First-principles data

We ran PBEsol+U, on the structure from r2SCAN+U, of the electrons alone, at long wavelengths on Bi2ZnFe2O8(OH)2 (space group No. 14) and found that its refractive index is 2.785 and its birefringence is 0.257.